Calculations on HfO2: monoclinic HfO2 with 2 N and 1 Si added, and 1 Hf and 1 O removed, structure d5496e with PBEsol yield a total energy change from the initial state of 0.41 eV. Calculations on MoS2: monolayer MoS2 with 1 Mo and 3 Si added, structure d4c6d3 with PBEsol yield a total energy change from the initial state of -1.61 eV. Calculations on Si: silicon with 1 B, 1 P and 1 H added, and 1 Si removed, in charge state +1, structure 76b155 with PBEsol yield a total energy change from the initial state of -0.06 eV. With PBEsol, we obtain for ZrO2: monoclinic ZrO2 with 1 Cl, 1 Nb and 1 O added, and 1 Zr removed, structure 98caac a total energy change from the initial state of -0.61 eV. Calculations on BN: monolayer hexagonal BN with 2 C and 1 Si added, and 1 B and 1 N removed, structure b6f639 with PBEsol yield a total energy change from the initial state of -3.03 eV. Calculations on Cu: the Cu(111) surface with 2 C and 2 O added, and 1 Cu removed, structure f4531d with r²SCAN yield a total energy change from the initial state of -0.41 eV. Calculations on SiC: 4H-SiC with 1 C and 2 N added, structure a892cc with r²SCAN yield a total energy change from the initial state of -1.11 eV.